Computed values

Calculations on MgLaNi4 in F-43m with vdW-DF2 yield a density of states within about 0.2 eV of the Fermi energy of 0.968 states/eV per atom. Calculations on B2 RhAl in Pm-3m (under biaxial strain of -3% in the (110) plane) with r²SCAN-L yield a density of states within about 0.2 eV of the Fermi energy of 0.313 states/eV per atom, a ⟨v_F⟩ of 5.119 10⁵ m/s, an E_strain of 32.27 meV/atom and an average in-plane stress (σ_xx + σ_yy)/2 (tensile > 0) of -13.68 GPa. With PBEsol, we obtain for MnP-type WP (uniaxial strain ε = -0.75% along [010]) a density of states within about 0.2 eV of the Fermi energy of 0.412 states/eV per atom, an E_strain of 0.721 meV/atom and an axial stress under uniaxial loading (tensile positive) of -1.948 GPa. With WC, we obtain for vanadium selenide (VSe) in P63/mmc (remark: not the ground state) a density of states within about 0.2 eV of the Fermi energy of 0.966 states/eV per atom, a ⟨v_F⟩ of 2.374 10⁵ m/s, a near-E_F spin polarization of 58.85 % and a maximum site-projected spin moment of 2.262 μB. With r²SCAN, we obtain for As1 Hf4 N2 S1 in P-6m2 (using the Hf4C2AsS cell parameters) a density of states within about 0.2 eV of the Fermi energy of 0.378 states/eV per atom. With BEEF-vdW, we obtain for the Pt-Pd compound Pt4Pd3 in Immm a density of states within about 0.2 eV of the Fermi energy of 1.958 states/eV per atom. Calculations on Cr2RhPt in Cmmm with TM (remark: not the ground state; doubtful) yield a density of states within about 0.2 eV of the Fermi energy of 1.138 states/eV per atom and a ⟨v_F⟩ of 3.021 10⁵ m/s. With PBEsol, we obtain for yttrium indium bismuth oxide (Y6InBiO2) in Fm-3m a density of states within about 0.2 eV of the Fermi energy of 0.889 states/eV per atom. With rVV10, we obtain for S3 Se1 V1 Zr1 in Pm (uniaxial strain ε = -1.5% along [010]) a density of states within about 0.2 eV of the Fermi energy of 0.474 states/eV per atom, a near-E_F spin polarization of 84.52 %, a maximum site-projected spin moment of 1.060 μB, an E_strain of 1.581 meV/atom and an axial stress under uniaxial loading (tensile positive) of -1.651 GPa. Calculations on the Au-Cu compound Au3Cu5 in Cmmm with r²SCAN yield a density of states within about 0.2 eV of the Fermi energy of 0.286 states/eV per atom. Calculations on the Fe-Co-Sn compound Fe3Co2Sn3 in R3m (external pressure of 3 GPa) with r²SCAN yield a density of states within about 0.2 eV of the Fermi energy of 0.750 states/eV per atom, a near-E_F spin polarization of -42.88 % and a maximum site-projected spin moment of 2.926 μB. With PBEsol, we obtain for the (100) surface plane of Ca1 Ge1 Pt2 Si1 in P4/nmm (thickness t = 6.4 Å) a density of states within about 0.2 eV of the Fermi energy of 0.556 states/eV per atom. Calculations on the Mg-La-Sn compound MgLaSn in P63/mmc with PBEsol yield a density of states within about 0.2 eV of the Fermi energy of 0.608 states/eV per atom, a Voigt–Reuss–Hill shear modulus of 38.24 GPa, a polycrystalline Young's modulus (Hill) of 93.26 GPa, an elastic stiffness coefficient c11 of 115.8 GPa, an elastic stiffness coefficient c12 of 29.17 GPa and an elastic stiffness coefficient c13 of 39.55 GPa. With PBEsol+SOC, we obtain for the Fe-Pt-Pd compound Fe3Pt2Pd5 in P4/mmm a density of states within about 0.2 eV of the Fermi energy of 0.874 states/eV per atom, a maximum site-projected spin moment of 2.989 μB and a largest orbital moment magnitude on any atom of 0.071 μB. Calculations on WAs2 in Cmc21 (-1.5% uniaxial strain along [001], other dimensions held) with LDA yield a density of states within about 0.2 eV of the Fermi energy of 0.214 states/eV per atom. With r²SCAN+D3(BJ), we obtain for S2 Se4 Sn1 V2 in C2/m a density of states within about 0.2 eV of the Fermi energy of 0.407 states/eV per atom.